formula  symmetry  system  theory  remark  defect formation enthalpy ΔHf [eV]
Mo  -  neutral N in an interstitial position (Nᵢ), 32 atoms per supercell, pure elements as reference  r2SCAN  -  0.61
NaYS₂  R3̄m, #166  neutral Cu in an interstitial position (Cuᵢ), 28 atoms per supercell, pure elements as reference  r2SCAN  -  2.26
SnCuO₂  Pm, #6  neutral Cu vacancy defect (Vac_Cu) (site 1 of 3), 24 atoms per supercell, pure elements as reference  WC  doubtful: it includes the strain energy of another functional's geometry  1.19
Zn₂SSe  P4̄m2, #115  neutral Se antisite on the S site (Se_S), 32 atoms per supercell, pure elements as reference  PBEsol  -  0.29
In₂Al₃As₅  Cm, #8  neutral As vacancy defect (Vac_As) (site 1 of 5), 30 atoms per supercell, pure elements as reference  PBEsol  doubtful  3.75
Ru₂Cl₃Br₃  Amm2, #38  neutral Br vacancy defect (Vac_Br) (site 2 of 2), 32 atoms per supercell, pure elements as reference  rev-vdW-DF2  -  2.40
RbInS₂  I4/mcm, #140  neutral S vacancy defect (Vac_S), 32 atoms per supercell, pure elements as reference  r2SCAN+D3(BJ)  -  2.98
Bi₂Sb₂Se₃Te₃  Cm, #8  neutral Sb antisite on the Bi site (Sb_Bi) (next to 3 Se and 3 Te), 30 atoms per supercell, pure elements as reference  rev-vdW-DF2  doubtful: it includes the strain energy of another functional's geometry  0.24
SiGe  Imm2  neutral Si vacancy, under -1% of biaxial strain in the (001) plane ({100} on the underlying tetragonal axes), 32-atom cell, Si-rich  PET-MAD-S 1.6 (machine-learned potential)  -  2.83
GaAlP₂  P3m1, #156  neutral Al vacancy defect (Vac_Al), 36 atoms per supercell, pure elements as reference  PBE  -  4.87
AlN  R-3m  neutral Al vacancy, under +0.8% of biaxial strain in the (111) plane, 32-atom cell, N-rich  r2SCAN  doubtful: it includes the strain energy of another functional's geometry  5.45
KPt₂Se₃  R3̄m, #166  neutral K vacancy defect (Vac_K), 24 atoms per supercell, pure elements as reference  r2SCAN  -  3.17
Hf3Ge3N8  R3  neutral N vacancy (next to 1 Ge and 2 Hf), 28-atom cell, from the pure elements  PET-OMat-S (machine-learned potential)  -  2.52
SnSi₄  Cm, #8  neutral Si vacancy defect (Vac_Si) (site 7 of 8), in the silicon-rich limit, using a cell of 30 atoms  LDA  doubtful: it includes the strain energy of another functional's geometry  2.32
SnSiGe₂  R3m, #160  neutral Ge antisite on the Si site (Ge_Si), 28 atoms per supercell, pure elements as reference  SevenNet-0 (machine-learned potential)  -  -0.09
Li₁₆Nb₂N₈O  R3̄, #148  neutral N interstitial (Nᵢ), 27 atoms per supercell, pure elements as reference  PBE  -  2.04
InGaSSe  P3m1, #156  neutral Se antisite on the S site (Se_S) (next to 3 In), 32 atoms per supercell, pure elements as reference  r2SCAN+D3(BJ)-ATM  -  0.27
MgCd₂ZnO₄  P3m1, #156  neutral O vacancy defect (Vac_O) (next to 4 Cd), 32 atoms per supercell, pure elements as reference  SevenNet-l3i5 (machine-learned potential)  -  2.16
Ti2VCN2  P3m1  neutral N vacancy (next to 6 Ti), 24-atom cell, from the pure elements  PBE  doubtful: it includes the strain energy of another functional's geometry  2.53
MgCdS2  P3m1  neutral Cd vacancy, 36-atom cell, from the pure elements  PET-OMat-S (machine-learned potential)  -  4.02
YGaSe₂  R3̄m, #166  neutral Se vacancy defect (Vac_Se), Se-rich  r2SCAN+rVV10  -  3.90